thortveitite-type indium pyrosilicate, tin-on-indium substitution, at the defect's most favorable μ limit | r2SCAN with HSE06 band edges (remark: further charges may be stable) | formation energy in the +1 charge state with the Fermi level at the valence band maximum -2.94 eV | formation energy in the -1 charge state with the Fermi level at the valence band maximum 5.52 eV
NiSc6S4 (No. 63) | DFT-r2SCAN | density of states at the Fermi level 0.46 per eV per atom
MoCrPt6 (P4/mmm) | DFT-r2SCAN | resistivity × MFP, worst axis 22.9 ×10⁻¹⁶ Ω m² | current spin polarization 40 %
lithium nitrate (LiNO3) (No. 167) | DFT-PBEsol | lowest zone-center optical phonon frequency (negative if imaginary) 128.8 cm^-1
RuAgZn2 (No. 225) | PET-MAD-S 1.6 (machine-learned potential) | formation energy from the elements -0.03 eV/atom
Ag9Cu (P4/m), (110) surface, 9.0 Å film | SCAN+rVV10 | electronic density of states near the Fermi level (within about 0.2 eV) 0.294 states/eV per atom
Y6Sn2SbSe3 (C2/m) | r2SCAN+rVV10 | density of states at the Fermi level 0.21 per eV per atom
AgGaSiSe4 (No. 82), for T = 600 K | r2SCAN+rVV10 | lattice thermal conductivity κ_L 0.98 W/mK | isotope-pure lattice thermal conductivity (LTC) 0.98 W/mK | lattice thermal conductivity κ_L for 100 nm grains 0.74 W/mK | thermal diffusivity due to phonons 0.60 mm²/s | heat capacity at constant volume (C_v) 1.63 MJ/(m³ K) | heat-capacity-weighted anharmonic linewidth (% of frequency) 5.5
SrCdGe (No. 62) | HSE06 + spin-orbit coupling | undoped thermopower S at 300 K with relaxation time inversely proportional to the DOS 27 μV/K | undoped thermopower S at 600 K with relaxation time inversely proportional to the DOS 21 μV/K | undoped thermopower S at 900 K with relaxation time inversely proportional to the DOS 21 μV/K
La2ScZn3Ga4 (No. 21), tin-on-zinc substitution (4-fold site), site fraction 1/9 | DFT (LDA) | electronic density of states near the Fermi level (within about 0.4 eV) 0.455 states/eV per atom
InAlTe3 (No. 14) | r2SCAN+rVV10 | electron occupation of the 5s subshell per indium atom 1.1 | indium 5s band centre (filled states only, valence band top at zero) -5.65 eV | electron occupation of the 5p subshell per indium atom 1.7 | electron occupation of the 3p subshell per aluminum atom 1.8 | electron occupation of the 5s subshell per tellurium atom 1.7 | tellurium 5s band centre (filled states only, valence band top at zero) -10.67 eV
BaMg2Ge2 (No. 139) | DFT-r2SCAN | density 4.45 g cm⁻³ | formation energy ΔE_cp relative to the most competing phases -13 meV per atom | cohesive energy per atom 3.20 eV/atom | density of states at the Fermi energy 0.18 per eV per atom
Ba2SrGa2As4 (No. 12) | r2SCAN + spin-orbit coupling (remark: The undoped crystal's own electrons and holes change the coefficient by 10 μV/K or more up to 10¹⁹ per cm³ at 300 K, up to 10²⁰ at 600 K and up to 10²⁰ at 900 K, and the second set's often at heavier doping and lower temperature too. Those values, of which some even have their sign reversed, hang on the gap, and on giving electrons and holes the same relaxation time. r2SCAN usually makes a gap too narrow. HSE06 gives these bands a gap of 0.44 eV) | intrinsic electrical conductivity divided by the relaxation time at 300 K 0.12 ×10¹⁸ per Ω m s | intrinsic electrical conductivity divided by the relaxation time at 600 K 1.7 ×10¹⁸ per Ω m s | intrinsic electrical conductivity divided by the relaxation time at 900 K 5.0 ×10¹⁸ per Ω m s
Rb2AgTaS4 (Fddd), electrons | r2SCAN + spin-orbit coupling | S (900 K, doping 1e+18 cm⁻³) -788 μV/K | S (900 K, doping 1e+19 cm⁻³) -589 μV/K | S (900 K, doping 1e+20 cm⁻³) -391 μV/K | S (900 K, doping 1e+21 cm⁻³) -192 μV/K
ZrFe4In (No. 216) | DFT-r2SCAN | net spin moment 1.46 μB/atom
Fe7Pd (Pmmm) | DFT-r2SCAN | lowest zone-center optical phonon frequency (negative if imaginary) 92.35 cm^-1
PtCdIn (No. 129) | DFT-r2SCAN | calculated band-gap energy 0.00 eV
amorphous 36.9Ta2O5·29.8TiO2·28.4GeO2·5Nb2O5 | r2SCAN+rVV10 (remark: a learned potential made the glass) | density 5.89 g cm⁻³
a-Ge35Se65 | r2SCAN with HSE06's shift (remark: a learned potential made the glass; this method failed a lab check: Tauc gap, between like materials) | calculated optical gap E_opt from Tauc extrapolation 1.350 eV
CsNaSnI6 (P312) | r2SCAN+rVV10 | distance to the convex hull 101 meV per atom | cohesive energy per atom 2.44 eV/atom | density 3.92 g cm⁻³ | energy of formation including the spin-orbit interaction -0.874 eV/atom
Pd7InAs2 (I4/mmm), (118) surface | r2SCAN+rVV10 | work function φ 4.92 eV
ZnAl2Se4 (I-4), N on Se's site | r2SCAN with HSE06 band edges | E_ZPL (electron capture, initial charge 0) 2.44 eV | relaxation energy for electron capture in charge state 0 0.52 eV | mean phonon energy of the q → q − 1 electron-capture transition with q = 0 45 meV | lower-bound estimate of the Huang–Rhys parameter S for electron trapping in charge state 0 11.5 | classical ΔE_b for nonradiative electron capture at charge 0 1.77 eV | emission peak energy for radiative electron capture in charge state 0 1.92 eV
Sr4V2O9 (No. 165) | DFT-r2SCAN (remark: has imaginary modes) | high-frequency dielectric constant ε_∞ 4.28 | index of refraction 2.07 | birefringence magnitude 0.028 | R (below E_g) 0.121 | high-frequency polarizability α_∞ 26.5 Å³ per formula unit | max. polar LO freq. 743 cm^-1
scandium orthotantalate (ScTaO4) (No. 30), chlorine-on-oxygen substitution, 4c site (0.19, 0.21, 0.29), most favorable growth conditions for this defect | r2SCAN with HSE06 band edges (remark: further charges may be stable) | formation energy in the +1 charge state with the Fermi level at the valence band maximum -2.02 eV | formation energy in the 0 charge state with the Fermi level at the valence band maximum 2.58 eV